Computed values

1. rhombohedral Cu17Sn2 (space group R-3m): r²SCAN+rVV10 unit-cell volume (hexagonal axes, 57 atoms) 733.0 Å³
2. CaMn2SnO6 (space group R3): r²SCAN+U unit-cell volume (hexagonal axes, 30 atoms) 354.9 Å³
3. cubic PtNiSi (space group F-43m): DFT-LDA unit-cell volume (12 atoms) 166.7 Å³
4. Ag2CdGeSeTe3 (space group P1): PET-OMat-S (machine-learned potential) (remark: doubtful: a label or description may not fit the structure that was computed) unit-cell volume (Z = 1) 253.4 Å³, volume per atom 31.67 Å³
5. hexagonal BN (boron nitride) (space group P-6m2): DFT-LDA unit-cell volume (4 atoms) 34.61 Å³
6. monoclinic PaZrSe4 (space group C2/m): r²SCAN+rVV10 unit-cell volume (Z = 2) 339.4 Å³
7. monoclinic C8H13ClN2O4Pd (space group P2_1/m): r²SCAN+rVV10 unit-cell volume 602.0 Å³, number of formula units Z 2
8. Ta3Nb2CN4 (space group P-6m2): SCAN unit-cell volume 108.5 Å³, number of atoms in the cell 10
9. monoclinic Ba2BiTaO6: r²SCAN unit-cell volume 315.4 Å³, number of formula units Z 2
10. Na2MgGeSe4 (space group I-42m): r²SCAN unit-cell volume (16 atoms) 380.8 Å³
11. rhombohedral SnGeBi2Te5 (space group R3m): SCAN+rVV10 unit-cell volume (hexagonal axes) 874.9 Å³, number of formula units Z 3
12. monoclinic SeOCl2 (space group P2_1/m): DFT-LDA (remark: doubtful: it relaxed to a cell whose proportions differ from the given one's by over 8%) unit-cell volume 168.3 Å³, number of atoms in the cell 8, volume per atom 21.04 Å³
13. antifluorite beryllium carbide: AFQMC unit-cell volume (Z = 4) 81.10 Å³
14. monoclinic Co2AgCu (space group P2/m): PET-OMat-S (machine-learned potential) unit-cell volume (4 atoms) 51.69 Å³
15. trigonal ZnS (zinc sulfide) (space group P3_121): BLYP unit-cell volume 106.3 Å³, number of formula units Z 3
16. rhombohedral Y2Mg2Nb3B12 (space group R-3m): r²SCAN unit-cell volume (hexagonal axes, 57 atoms) 609.9 Å³
17. hexagonal K5AuAs2 (space group P6_3/mmc): r²SCAN unit-cell volume (16 atoms) 546.9 Å³
18. rhombohedral RuNi2Cu (space group R3m): GGA-PBEsol unit-cell volume (hexagonal axes) 138.6 Å³, number of atoms in the cell 12
19. tetragonal HfV3Ru4 (space group P4/mmm): HSEsol (remark: doubtful) unit-cell volume 112.2 Å³, number of atoms in the cell 8
20. double perovskite lanthanum magnesium titanate: r²SCAN unit-cell volume 243.8 Å³, number of formula units Z 2
21. ZrTi2Ni4As4 (space group Pm): r²SCAN unit-cell volume 165.1 Å³, number of atoms in the cell 11, volume per atom 15.01 Å³
22. O1-lithium titanium disulfide: PET-OMat-S (machine-learned potential) unit-cell volume (4 atoms) 63.79 Å³
23. L12 Mg3In: r²SCAN unit-cell volume 88.43 Å³, number of atoms in the cell 4
24. monoclinic WSb2O6 (space group P2_1): r²SCANh unit-cell volume (Z = 2) 255.2 Å³